DFT results

HSE06 run on Ba2CaTe3 (P-3m1) (remark: doubtful: it includes the strain energy of another functional's geometry) finished: energy of formation = -1.96 eV/atom
LDA run on NiFe (Pm-3m) (remark: doubtful: it includes the strain energy of another functional's geometry) finished: energy of formation = 0.19 eV/atom
HSE06 run on Pb4CdSTe4 (R3m) (remark: doubtful: it includes the strain energy of another functional's geometry) finished: energy of formation = -0.46 eV/atom
PET-OMat-S (machine-learned potential) run on ordered Zn0.2Hg0.8Se0.2Te0.8 (Imm2) finished: energy of formation = -0.22 eV/atom
r2SCAN+rVV10 run on Y2PtPS (P6_3/mmc), spin polarization neglected finished: energy of formation = -1.85 eV/atom
r2SCAN run on In10GaSn4 (I4/m) finished: energy of formation = 0.05 eV/atom
r2SCAN run on LaRh6AlGe3 (P-6m2) finished: energy of formation = -0.82 eV/atom
r2SCAN run on Ti8C3ON3 (R-3m) finished: energy of formation = -1.57 eV/atom
r2SCAN run on Ti2NiPtGe2 (Pm) finished: energy of formation = -0.84 eV/atom
r2SCAN run on Ba6Co25S27 (P-1) finished: energy of formation = -0.81 eV/atom
r2SCAN run on RaAu2SnS4 (Pban) finished: energy of formation = -0.85 eV/atom
r2SCAN+rVV10 run on hafnium disulfide (P6_3mc) finished: energy of formation = -1.80 eV/atom
r2SCAN run on CsSb2F7 (C2/c) finished: energy of formation = -2.66 eV/atom
r2SCAN run on SrYMgIn (P4mm) finished: energy of formation = -0.34 eV/atom
r2SCAN+rVV10 run on Cs3Nb2Se11 (P2_1/c) finished: energy of formation = -0.93 eV/atom
HSE06 run on ordered In0.25Ga0.375Al0.375Sb (P3m1) finished: energy of formation = -0.23 eV/atom